First-principles data

[vdW-DF3-opt1] RbPbSbBr4Cl2 [C2]: volume of the conventional unit cell = 657.2 Å³, number of formula units Z = 2, volume per atom = 36.51 Å³
[PET-OMat-S (machine-learned potential)] Li2FeCuO4 [I-4m2]: volume of the conventional unit cell = 143.1 Å³, number of atoms in the cell = 16
[PBEsol] CdHg3ZnSe5 [Imm2]: volume of the conventional unit cell = 545.9 Å³, number of atoms in the cell = 20
[r2SCAN] NaHg3 [P63/mmc]: volume of the conventional unit cell = 195.0 Å³, number of atoms in the cell = 8, volume per atom = 24.38 Å³
[PBE] monoclinic HfO2 [P21/c]: volume of the conventional unit cell (Z = 4) = 140.0 Å³
[MACE-MPA-0 (machine-learned potential)] CoIn2 [I4/mcm]: volume of the conventional unit cell = 227.4 Å³, number of atoms in the cell = 12
[r2SCAN+D4] BeMg3S4 [P-43m]: volume of the conventional unit cell = 161.6 Å³, number of formula units Z = 1, volume per atom = 20.20 Å³
[EAM (force field)] CoCu [P2/m]: volume of the conventional unit cell = 91.48 Å³, number of atoms in the cell = 8
[MACE-MPA-0 (machine-learned potential)] Y2Pt2SnGe [P-4m2]: volume of the conventional unit cell = 142.7 Å³, number of formula units Z = 1
[r2SCAN+U] SrMg30CoO32 [P4/mmm]: volume of the conventional unit cell (Z = 1) = 613.8 Å³
[r2SCAN] germanium (Ge) [P6/mmm]: volume of the conventional unit cell = 18.60 Å³, number of atoms in the cell = 1, volume per atom = 18.60 Å³
[PET-OMat-S (machine-learned potential)] Ag7Zn3 [C2/m]: volume of the conventional unit cell (Z = 2) = 338.4 Å³
[r2SCAN+rVV10] Li5NI2 [Immm]: volume of the conventional unit cell = 319.7 Å³, number of atoms in the cell = 16
[rev-vdW-DF2] 2H-tungsten ditelluride: volume of the conventional unit cell = 154.1 Å³, number of atoms in the cell = 6
[r2SCAN] Sr2NiRuZn6 [R-3m]: volume of the conventional unit cell (hexagonal axes) = 605.7 Å³, number of formula units Z = 3
[PBEsol] Nb2CN [Imm2]: volume of the conventional unit cell = 87.61 Å³, number of atoms in the cell = 8